First-principles data

Task: estimate the r²SCAN+U result for dichromium pentoxide (Cr2O5) (Pmmn).
Answer: magnetic moment per formula unit 0.00 μB

Task: estimate the PBE result for GeSi7 (I-42m).
Answer: magnetic moment per formula unit 0.00 μB

Task: estimate the PBE result for Nb2VZrHfN5 (Imm2) (remark: another spin order may be lower).
Answer: magnetic moment per formula unit 1.03 μB

Task: estimate the r²SCAN result for IrRuNi14 (Amm2).
Answer: magnetic moment per formula unit 11.22 μB

Q: What does PBE+U give for MnNiV4O12 (C2)?
A: The magnetic moment per formula unit is 7.00 μB.

Q: What does r²SCAN give for Mo2Hf2C3 (C2/m)?
A: The magnetic moment per formula unit is 0.00 μB.

Q: What does HSE06 give for CaCuO2 (P4/mmm)?
A: The magnetic moment per formula unit is 0.00 μB.

Task: estimate the r²SCAN+rVV10 result for IrSrBa2 (Cmcm).
Answer: magnetic moment per formula unit 0.19 μB

Task: estimate the r²SCAN result for cubic Laves phase Co2Sc.
Answer: magnetic moment per formula unit 2.10 μB

Task: estimate the rev-vdW-DF2 result for TiAu2PdO6 (P-1).
Answer: magnetic moment per formula unit 0.00 μB

Q: What does LDA give for Co7Ge4 (P-6m2) (remark: other calculations of this phase find no net moment)?
A: The magnetic moment per formula unit is 1.65 μB.

Q: What does r²SCAN+U give for V2Ca3Li2F12 (C2/m)?
A: The magnetic moment per formula unit is 0.00 μB.